formula, symmetry, system, theory, remark, ΔHf [eV per atom]
BaPd2P2, P4/mmm, -, DFT-r2SCAN, -, -0.9
Cu7AgO4, "C2/m, #12", -, rSCAN, doubtful: it includes the strain energy of another functional's geometry, -0.5
Sr12Al14O33, I-4, -, DFT-r2SCAN, -, -3.3
In4.5Ga2.5Te10, "R32, #155", random solid solution, r²SCAN+rVV10, -, -0.4
Zr3Ta3CN2, "P3m1, #156", -, DFT-r2SCAN, -, -1.0
Mo6BaKTe6, "P-6, #174", -, optPBE-vdW, -, -0.6
Cs2Au2SnS4, Fddd, -, r²SCAN+rVV10, -, -0.8
Bi2O2(C4O4), C2/m, -, r²SCAN+rVV10, -, -0.9
PtRh3W, "P-1, #2", -, DFT-r2SCAN, -, -0.2
monoclinic silver orthovanadate, -, -, DFT-PBEsol, -, -1.1
Cu2LiSi, "Fm-3m, #225", -, DFT-PBEsol, -, -0.3
double perovskite TmSr2SbO6, -, -, DFT-r2SCAN, -, -3.0
PdTi2Hf, "P4mm, #99", -, DFT-r2SCAN, -, -0.3
GaBa2SbO, "P21/m, #11", -, r²SCAN+rVV10, -, -1.6
Pd5TlP, P4/mmm, -, DFT-r2SCAN, -, -0.5
Ti5VGa2, P-4m2, -, DFT-r2SCAN, -, -0.3
cation-ordered rock-salt trilithium niobate, -, -, r²SCAN+rVV10, -, -2.7
Mg4Ni5Bi4, R3m, -, DFT-r2SCAN, -, -0.1
Al2InBP4, "Imm2, #44", -, DFT-r2SCAN, -, 0.0
Mg2CdSnS4, R3m, -, r²SCAN+SOC, doubtful: it includes the strain energy of another functional's geometry, -1.1
NbTlH2Cl8, "P-1, #2", -, r²SCAN+rVV10, -, -1.2
pyrite-type zinc disulfide, -, -, HSE06+D3, -, -0.6
GdAt3, R-3, -, r²SCAN+rVV10, -, -1.3
Ir5Os12B17, "P-6m2, #187", -, DFT-r2SCAN, -, -0.2